DFT results

Task: estimate the DFT (PBEsol) result for HfZr2PtAuNiAl3 in Imm2.
Answer: volume of the conventional unit cell 611.8 Å³, number of atoms in the cell 36 and volume per atom 16.99 Å³

Q: What does DFT (PBEsol) give for BaHSCl in P63mc?
A: The conventional cell volume is 200.2 Å³, the number of atoms in the cell is 8 and the volume per atom is 25.02 Å³.

Task: estimate the r2SCAN meta-GGA result for monoclinic Ba2Bi2OSe4 in P21/m, no. 11.
Answer: cell volume V (18 atoms) 530.3 Å³ and volume per atom 29.46 Å³

Q: What does DFT (PBEsol) give for Y2S2Te in Immm?
A: The cell volume is 291.6 Å³ and the number of formula units Z is 2.

Task: estimate the PET-OMat-S+D3(BJ) (machine-learned potential) result for TiNiGe in Pnma.
Answer: unit cell volume (Z = 4) 161.5 Å³ and volume per atom 13.45 Å³

Task: estimate the vdW-DF3-opt1 result for tetragonal Ta3NbMo2 in P4/mmm, no. 123.
Answer: volume of the conventional unit cell 100.8 Å³, number of formula units Z 1 and volume per atom 16.79 Å³

Task: estimate the DFT (PBEsol) result for Cs2HF in P4/mmm.
Answer: unit cell volume (Z = 1) 111.4 Å³ and volume per atom 27.86 Å³

Q: What does DFT (PBE) give for hexagonal BaCl2 (barium chloride) in P-62m, no. 189?
A: The unit cell volume (9 atoms) is 273.2 Å³ and the volume per atom is 30.36 Å³.

Task: estimate the PET-OMAD-S (machine-learned potential) result for Cs2Zn2Cl3Br3 in P-6m2.
Answer: volume of the conventional unit cell 290.0 Å³, number of formula units Z 1 and volume per atom 29.00 Å³

Q: What does WC give for GaPO4 in I-4?
A: The conventional cell volume (Z = 2) is 169.3 Å³.

Q: What does MACE-MPA-0 (machine-learned potential) give for MnIr2Ni6 in P-1 (remark: not the ground state)?
A: The conventional cell volume is 108.9 Å³ and the number of atoms in the cell is 9.

Q: What does r2SCAN meta-GGA give for rhombohedral Ta3Au2C2H2 in R-3m, no. 166?
A: The volume of the unit cell (hexagonal axes, Z = 3) is 310.2 Å³ and the volume per atom is 11.49 Å³.

Task: estimate the r²SCAN+rVV10 result for trigonal Sn3Mo4Te8Cl6 in P312, no. 149.
Answer: unit cell volume 607.7 Å³ and number of atoms in the cell 21

Task: estimate the PET-MAD-S 1.6 (machine-learned potential) result for tetragonal Ge3C in P-4m2, no. 115.
Answer: cell volume 67.52 Å³ and number of atoms in the cell 4

Task: estimate the r²SCAN+rVV10 result for monoclinic AgGaCl5 in C2/c, no. 15.
Answer: unit cell volume 745.6 Å³ and number of atoms in the cell 28

Task: estimate the r²SCAN+U+rVV10 result for monoclinic Ag3VCl7 in Cm, no. 8.
Answer: unit cell volume 537.2 Å³ and number of formula units Z 2

Task: estimate the AM05 result for neodymium orthoferrite (NdFeO3).
Answer: cell volume (Z = 4) 233.0 Å³

Q: What does EAM (force field) give for tetragonal NiCu4 in I4/m, no. 87?
A: The cell volume V is 116.6 Å³ and the number of atoms in the cell is 10.

Task: estimate the DFT (PBEsol) result for tetragonal ReGa3 in P42/mnm, no. 136.
Answer: volume of the unit cell (Z = 4) 293.1 Å³

Q: What does r2SCAN meta-GGA give for GaAlSi2O6 in P1?
A: The unit-cell volume is 294.0 Å³ and the number of atoms in the cell is 20.

Q: What does r²SCAN+rVV10 give for triclinic Cs4Sb4TeSe4S3 in P-1, no. 2?
A: The unit cell volume is 1118 Å³, the number of formula units Z is 2 and the volume per atom is 34.94 Å³.

Task: estimate the SevenNet-l3i5+D3(BJ) (machine-learned potential) result for AlBP2 in P-4m2.
Answer: volume of the conventional unit cell (Z = 1) 57.89 Å³ and volume per atom 14.47 Å³

Task: estimate the PBEsol+D3 result for C2H6N10O2 in P-1.
Answer: conventional cell volume (Z = 1) 166.0 Å³

Task: estimate the DFT (PBEsol) result for ScTaO4 in P1.
Answer: conventional cell volume 279.9 Å³ and number of atoms in the cell 24

Q: What does DFT (PBE) give for orthorhombic LaFeSb3 in Pbcm, no. 57?
A: The unit-cell volume is 494.6 Å³, the number of atoms in the cell is 20 and the volume per atom is 24.73 Å³.

Q: What does HSEsol+SOC give for cubic V6GaSb in Pm-3, no. 200?
A: The cell volume is 109.1 Å³ and the number of formula units Z is 1.

Task: estimate the HSE06 hybrid DFT result for MgAs2O6 in C2/c.
Answer: cell volume (72 atoms) 966.2 Å³

Task: estimate the r2SCAN meta-GGA result for Ag2HgSnTeSe3 in Cm.
Answer: volume of the conventional unit cell (Z = 2) 472.2 Å³

Q: What does r2SCAN meta-GGA give for orthorhombic Cs2TeO4 (cesium tellurate) in Pnma, no. 62?
A: The volume of the conventional unit cell (28 atoms) is 668.9 Å³.

Task: estimate the PET-OMAD-S (machine-learned potential) result for rock-salt vanadium nitride.
Answer: conventional cell volume (8 atoms) 67.46 Å³

Q: What does r2SCAN meta-GGA give for orthorhombic BaYCuS3 in Cmcm, no. 63?
A: The volume of the conventional unit cell is 555.8 Å³ and the number of formula units Z is 4.

Task: estimate the mBEEF result for rhombohedral LiAlSnPbO6 in R3, no. 146.
Answer: cell volume V (hexagonal axes, 30 atoms) 338.6 Å³